ferroelectric orthorhombic ZrO<sub>2</sub>; SevenNet-0 (machine-learned potential); unit cell volume: 141.4 Å³; number of atoms in the cell: 12
orthorhombic TaCO<sub>4</sub> (Cmmm, #65); r2SCAN+rVV10; unit cell volume (24 atoms): 362.9 Å³
cubic ScZrAl<sub>4</sub> (F-43m, #216); HSE; unit cell volume (Z = 4): 426.0 Å³; volume per atom: 17.75 Å³
tetragonal PbSiGe<sub>2</sub> (P-4m2, #115); PET-OMat-S (machine-learned potential); unit cell volume (Z = 1): 108.6 Å³
TiCu2Ag2Al (Amm2); r²SCAN; unit cell volume: 175.4 Å³; number of atoms in the cell: 12; volume per atom: 14.62 Å³
tetragonal Ti<sub>5</sub>CoSi<sub>2</sub> (P-4m2, #115); MS0; unit cell volume (Z = 1): 115.5 Å³
trigonal InSn<sub>2</sub>Te<sub>3</sub> (P-3m1, #164); r2SCAN+rVV10; unit cell volume (6 atoms): 186.2 Å³; volume per atom: 31.04 Å³
monoclinic Ta<sub>3</sub>NbCo<sub>4</sub>P<sub>4</sub> (Pm, #6); r²SCAN; unit cell volume: 150.1 Å³; number of atoms in the cell: 12
tetragonal WO<sub>3</sub> (I4/mcm, #140); GGA-PBEsol; unit cell volume: 444.5 Å³; number of formula units Z: 8; volume per atom: 13.89 Å³
hexagonal NbTiB<sub>4</sub> (P6/mmm, #191); PET-MAD-S 1.6 (machine-learned potential); unit cell volume (6 atoms): 53.22 Å³
tetragonal RhAl<sub>3</sub> (P4/mmm, #123); GGA-PBE; unit cell volume: 61.28 Å³; number of atoms in the cell: 4; volume per atom: 15.32 Å³
NaScO2 (P63/mmc); GGA-PBEsol; unit cell volume (Z = 2): 93.27 Å³; volume per atom: 11.66 Å³
Rb2KCrH6 (Fm-3m); r²SCAN; unit cell volume: 650.0 Å³; number of atoms in the cell: 40
orthorhombic HfIr<sub>2</sub> (Cmmm, #65); r2SCAN+rVV10; unit cell volume (Z = 4): 189.7 Å³
SnSi3Ge4 (Pm); PET-MAD-S 1.6 (machine-learned potential); unit cell volume: 185.6 Å³; number of formula units Z: 1
monoclinic SiSTe (P2<sub>1</sub>/c, #14); HSE06+D3; unit cell volume (Z = 4): 365.3 Å³
orthorhombic NbNi<sub>3</sub> (Pmmn, #59); r²SCAN; unit cell volume (8 atoms): 96.30 Å³
HfPdNi2Ge2 (P4mm); PET-OMat-S (machine-learned potential); unit cell volume (6 atoms): 89.47 Å³; volume per atom: 14.91 Å³
PtGe2 (Pnnm); r²SCAN; unit cell volume (6 atoms): 106.4 Å³
Mg2ScZn6 (P6/mmm); vdW-DF; unit cell volume (Z = 1): 156.3 Å³; volume per atom: 17.36 Å³
monoclinic RbNaCuAs (P2<sub>1</sub>/m, #11); HSE; unit cell volume (8 atoms): 228.6 Å³
tetragonal YCu<sub>4</sub> (I4/mmm, #139); r²SCAN; unit cell volume (10 atoms): 152.2 Å³
Fe2NiB2 (Immm); GGA-PBEsol; unit cell volume (10 atoms): 84.20 Å³; volume per atom: 8.420 Å³
hexagonal ZrTe<sub>2</sub> (P6<sub>3</sub>/mmc, #194); DFT-LDA; unit cell volume: 176.6 Å³; number of formula units Z: 2; volume per atom: 29.43 Å³
monoclinic WP<sub>12</sub>O<sub>24</sub> (C2/m, #12); r²SCAN; unit cell volume (74 atoms): 939.1 Å³
ZnTe; r²SCAN; unit cell volume (Z = 4): 226.0 Å³; volume per atom: 28.24 Å³
orthorhombic BaSrIr<sub>2</sub> (Pmc2<sub>1</sub>, #26); r²SCAN; unit cell volume (8 atoms): 234.8 Å³
Sr6Sb2AsBr3 (C2/m); PET-OMat-S+D3(BJ) (machine-learned potential); unit cell volume (Z = 2): 830.8 Å³
trigonal Li<sub>2</sub>LaAgI<sub>6</sub> (P-3m1, #164); PET-MAD-S 1.6 (machine-learned potential); unit cell volume: 536.8 Å³; number of formula units Z: 1
cubic GdMg<sub>7</sub> (Fm-3m, #225); r²SCAN; unit cell volume: 784.6 Å³; number of formula units Z: 4; volume per atom: 24.52 Å³
cubic Mg<sub>2</sub>Sc<sub>6</sub>NO (Fm-3m, #225); HSE; unit cell volume (Z = 4): 725.5 Å³; volume per atom: 18.14 Å³
Cd2ZnSe2Te (Cm); GGA-PBEsol; unit cell volume (12 atoms): 338.0 Å³